| Formula | Symmetry | System | Theory | Remark | Result |
|---|---|---|---|---|---|
| Hg5Se4Te | P3m1 | -1.5% uniaxial strain along [0001] | DFT (r2SCAN) | - | E_strain 1.281 meV atom⁻¹; σ (uniaxial, tension positive) -0.865 GPa |
| KHSO3 | P-1 | - | MACE-MPA-0+D3(BJ) (machine-learned potential) | - | cell volume per atom 14 A^3/atom |
| Mn2CrO6 | P42/mnm | - | r2SCAN+U | - | calculated VBM–CBM gap 0.9 eV |
| Cu2ScAlSe4 | I-42m | +1.5% biaxial strain in the (001) plane | DFT (PBEsol) | doubtful | orientationally averaged electronic relative permittivity εr,∞ 8.815; long-wavelength index of refraction (isotropic average) 2.969 |
| stannite Cu2CdSiTe4 | I-42m | - | hybrid DFT (HSE06) | - | calculated smallest valence-to-conduction band separation at the same k-point 1.29 eV; calculated band-gap energy (incl. SOC) 1.07 eV |
| FrCr(SeO4)2 | R-3 | - | r2SCAN+U | - | ab-plane hole mass 12 m₀ |
| Er2O2S | P-3m1 | p-type conduction | r2SCAN + spin-orbit coupling | - | maximum power factor per unit relaxation time (PF/τ) at 300 K 11 ×10¹⁰ W/(m K² s); maximum power factor per unit relaxation time (PF/τ) at 600 K 28 ×10¹⁰ W/(m K² s); maximum power factor per unit relaxation time (PF/τ) at 900 K 43 ×10¹⁰ W/(m K² s) |
| Li2InGaSe4 | I-42m | - | r2SCANh | - | calculated VBM–CBM gap 2.3 eV |
| MgAgF4 | I4/mcm | - | DFT (r2SCAN) | - | lowest optical-branch frequency at the BZ center (negative for an imaginary mode) -54.44 cm⁻¹ |
| Ti3Ga0.25Ge0.75C2 | P63/mmc | random alloy | DFT (r2SCAN) | - | formation energy per atom -1.0 eV per atom |
| Cu2Al2TeSe3 | C2 | - | DFT (r2SCAN) | - | elastic stiffness C11 109 GPa; elastic stiffness C12 54.3 GPa; elastic stiffness C13 40.4 GPa; elastic stiffness C22 92.8 GPa; elastic stiffness C23 53.2 GPa; elastic stiffness C33 104 GPa |
| YCl3 | C2/m | p-type conduction | HSE06 + spin-orbit coupling | - | maximum power factor per unit relaxation time (PF/τ) at 300 K 7.6 ×10¹⁰ W/(m K² s); maximum power factor per unit relaxation time (PF/τ) at 600 K 15 ×10¹⁰ W/(m K² s); maximum power factor per unit relaxation time (PF/τ) at 900 K 19 ×10¹⁰ W/(m K² s) |
| V4O9 | C2/m | - | r2SCAN+U+rVV10 | - | K0 69 GPa |
| Cmcm ZrSi2(021) on Cmcm InVO4(001) | - | - | r2SCAN+rVV10 with HSE06 band edges | this method failed a lab check: a barrier's change between two metals on one substrate | electron injection barrier 0.89 eV; hole injection barrier 3.76 eV |
| TiCrAlC | P-3m1 | - | DFT (r2SCAN) | - | Ti-3d N(EF) per eV per Ti atom 0.45; Cr-3d N(EF) per eV per Cr atom 0.92; Al-3p N(EF) per eV per Al atom 0.11; C-2p N(EF) per eV per C atom 0.069 |
| YMnPdSi2 | I-4m2 | (100) face, 8.0 Å film | DFT (r2SCAN) | - | workfunction 4.2 eV |